Computed values

Sr8CrRh3O16 in I-42m by DFT-r2SCAN -> current spin polarization -100 %
ZrU2K2S6 in C2/m by r2SCAN+rVV10 -> current spin polarization 100 %
Rb3U2PuS6 in C2/m by r2SCAN+rVV10 -> current spin polarization 100 %
Na2CeSnI8 in P2/m by r2SCAN+rVV10 -> current spin polarization -21 %